First-principles data

r²SCAN gives TlTa₃O₈F₂ (111) (#65) (remark: perhaps lowered by a distortion) a surface formation energy of 0.9 J/m². r2SCAN+rVV10 gives CsNbWO₅F₂ (001) (#1) a surface formation energy of 0.2 J/m². r²SCAN predicts that MgAgAu₄ (010) (#12) (2 Au termination above MgAg) has a surface formation energy of 1.1 J/m². r²SCAN predicts that Bi₆NbO₁₂ (0001) (#148) (remark: perhaps lowered by a distortion) has a surface formation energy of 0.4 J/m².